{"formula": "Y4O4Se3", "sg": "Amm2", "xc": "r²SCAN", "C44 [GPa]": 49.1, "C55 [GPa]": 7.6, "C66 [GPa]": 61.4}
{"formula": "antifluorite potassium sulfide", "xc": "r2SCAN+rVV10", "C11 [GPa]": 36.0, "C12 [GPa]": 13.9, "C44 [GPa]": 9.0}
{"formula": "Y3Cu4Sn2Si2", "sg": "Immm, No. 71", "xc": "r²SCAN", "C44 [GPa]": 56.8, "C55 [GPa]": 71.8, "C66 [GPa]": 79.4}
{"formula": "Co7Sb2O12", "sg": "C2, No. 5", "xc": "r2SCAN+U", "C44 [GPa]": 54.7, "C55 [GPa]": 50.6, "C66 [GPa]": 60.6, "C15 [GPa]": 16.7, "C25 [GPa]": -18.1, "C35 [GPa]": -2.6}
{"formula": "Hf2TaC3", "sg": "Pnma, No. 62", "xc": "r²SCAN", "C44 [GPa]": 204, "C55 [GPa]": 240, "C66 [GPa]": 205}
{"formula": "CoMn3O8", "sg": "R-3m, No. 166", "xc": "r2SCAN+U+rVV10", "C11 [GPa]": 364, "C12 [GPa]": 76.0, "C13 [GPa]": 22.6, "C33 [GPa]": 49.6, "C44 [GPa]": 13.4, "C14 [GPa]": 3.9}
{"formula": "La6Mg5Bi", "sg": "Cmmm, No. 65", "xc": "r²SCAN", "C11 [GPa]": 75.3, "C12 [GPa]": 6.4, "C13 [GPa]": 33.7, "C22 [GPa]": 74.4, "C23 [GPa]": 30.0, "C33 [GPa]": 47.7}
{"formula": "C22H24O16Pr2", "sg": "P-1, No. 2", "xc": "r2SCAN+rVV10", "C24 [GPa]": 1.3, "C25 [GPa]": -0.9, "C26 [GPa]": 8.3, "C34 [GPa]": -7.6, "C35 [GPa]": -1.6, "C36 [GPa]": 2.9}
{"formula": "Cr4Fe", "sg": "C2/m, No. 12", "xc": "r²SCAN", "C46 [GPa]": -4.5}
{"formula": "AgIrTe2", "sg": "R-3m, No. 166", "xc": "r2SCAN+rVV10", "C11 [GPa]": 118, "C12 [GPa]": 44.2, "C13 [GPa]": 49.9, "C33 [GPa]": 194, "C44 [GPa]": 3.5, "C14 [GPa]": 0.0}
{"formula": "HfZr2Pd4As4", "sg": "Pm, No. 6", "xc": "r²SCAN", "C11 [GPa]": 179, "C12 [GPa]": 104, "C13 [GPa]": 89.8, "C22 [GPa]": 201, "C23 [GPa]": 111, "C33 [GPa]": 245}
{"formula": "ErNiBC", "sg": "P4/nmm, No. 129", "xc": "r²SCAN", "C11 [GPa]": 310, "C12 [GPa]": 111, "C13 [GPa]": 112, "C33 [GPa]": 301, "C44 [GPa]": 82.2, "C66 [GPa]": 148}
{"formula": "Ba2P2Se6 (barium hexaselenohypodiphosphate)", "sg": "P2_1/c, No. 14", "xc": "r2SCAN+rVV10", "C46 [GPa]": -5.4}
{"formula": "Sc3SiSe", "sg": "P2_1/m, No. 11", "xc": "r²SCAN", "C44 [GPa]": 48.6, "C55 [GPa]": 22.8, "C66 [GPa]": 67.1, "C15 [GPa]": -7.1, "C25 [GPa]": 1.4, "C35 [GPa]": -1.2}
{"formula": "Y2VMoSi2C", "sg": "Cm, No. 8", "xc": "r²SCAN", "C44 [GPa]": 113, "C55 [GPa]": 82.3, "C66 [GPa]": 82.7, "C15 [GPa]": 30.2, "C25 [GPa]": -2.0, "C35 [GPa]": -0.7}
{"formula": "MgPdIr2O6", "sg": "Cmmm, No. 65", "xc": "r²SCAN", "C44 [GPa]": 19.0, "C55 [GPa]": 52.4, "C66 [GPa]": 96.7}
{"formula": "Ba2Zn(BO3)2", "sg": "R-3m, No. 166", "xc": "r²SCAN", "remark": "elastically unstable", "C11 [GPa]": 207, "C12 [GPa]": 148, "C13 [GPa]": 51.8, "C33 [GPa]": 112, "C44 [GPa]": -0.9, "C14 [GPa]": 36.1}
{"formula": "Fe3PtAs8", "sg": "P2/m, No. 10", "xc": "r²SCAN", "C44 [GPa]": 71.9, "C55 [GPa]": 128, "C66 [GPa]": 122, "C15 [GPa]": -11.0, "C25 [GPa]": -13.4, "C35 [GPa]": 9.9}
{"formula": "Ba3Ca4Sn4", "sg": "Immm, No. 71", "xc": "r²SCAN", "C11 [GPa]": 64.5, "C12 [GPa]": 22.9, "C13 [GPa]": 11.8, "C22 [GPa]": 44.1, "C23 [GPa]": 15.4, "C33 [GPa]": 70.5}
{"formula": "Sc6BiSb2As3", "sg": "C2/m", "xc": "r²SCAN", "C46 [GPa]": -10.0}